Calculated properties

[DFT-r2SCAN] CMn7 in Pmm2 (remark: the magnetic order is undecided): magnetization M = 0.54 μB per atom
[rev-vdW-DF2] CaCu5-type lanthanum pentanickel in P6/mmm: magnetization M = 0.23 μB per atom
[r2SCAN+U] C2Fe2LiNa5O14P2 in Pm: magnetization M = 0.00 μB per atom
[DFT-r2SCAN] RbCoNbS3 in P21/m: magnetization M = 0.00 μB per atom
[DFT-r2SCAN] Ti2TaV3C4 in P-3m1: magnetization M = 0.24 μB per atom
[DFT-r2SCAN] Cr3Ni3V in P21/m: magnetization M = 0.00 μB per atom
[DFT-r2SCAN] Ag3F7Tl in Cm: magnetization M = 0.09 μB per atom
[DFT-PBEsol] UNi2B2C in I4/mmm, +2.25% uniaxial strain along [110]: magnetization M = 0.00 μB per atom
[DFT-r2SCAN] (11-20) CoMoRu4 surface in P-6m2, 5.4-Å-thick slab: magnetization M = 0.63 μB per atom
[r2SCAN+rVV10] Co4FeIn5 in P4/mmm: magnetization M = 0.62 μB per atom
[DFT-r2SCAN] As4C6Zr9 in C2/m: magnetization M = 0.00 μB per atom
[DFT (LDA)] MnNNi2Pt in P4/mmm: magnetization M = 0.00 μB per atom
[r2SCAN+rVV10] Cl6NpTl3 in P21/c: magnetization M = 0.40 μB per atom
[DFT-r2SCAN] Cr2Ni9Rh in P4/mmm: magnetization M = 1.05 μB per atom
[r2SCAN+rVV10] NiSe4Te in C2/m: magnetization M = 0.05 μB per atom
[DFT-r2SCAN] Cd2O3Sr in C2/m: magnetization M = 0.00 μB per atom